With PET-MAD, harmonic, on a structure that the potential relaxed and DFT didn't, we obtain for Cu3InO3 [P2/c] an ω_upper/ω_lower of the lowest phonon gap (MLIP, 1 if none) of 1, a zero-point energy from a machine-learned potential of 52.4 meV per atom and a vibrational contribution to the entropy at T = 298 K (ML potential) of 196.7 J/(mol K).
Calculations on As3La6P2Te [C2/m] with r2SCAN+rVV10 yield a hull distance of 12 meV per atom, a cohesive energy (E_coh) of 5.53 eV per atom, a Fermi-level density of states of 0.21 per eV per atom, a Sommerfeld constant without mass enhancement of 5.8 mJ/(mol K²), a mass per unit volume of 5.85 g/cc and a DFT+SOC formation energy of -1.856 eV per atom.
With PBEsol+DMFT, we obtain for CN2NbTi2 (001) [I4/mmm] (12.8 Å film) a coefficient of the T-linear term in the electronic heat capacity of 5.124 mJ/(mol K²).
With r2SCAN+DMFT at 600 K with a fixed double counting, we obtain for NiPt [Pmma] (double counting: fixed, bands: r2scan, kelvin: 600) a magnetic-ion contribution to the states at the poorer edge of the DMFT gap (0 if there is no gap or a wide band sets it) of 0.00 % and an electronic heat capacity coefficient by DMFT of 12.6 mJ/(mol K²). Measurements on Pt0.5Ni0.5 (alloy, disordered fcc, Fm-3m) find a Sommerfeld coefficient of 12.81 mJ/(mol K²) (polycrystal, disordered, low-temperature specific heat).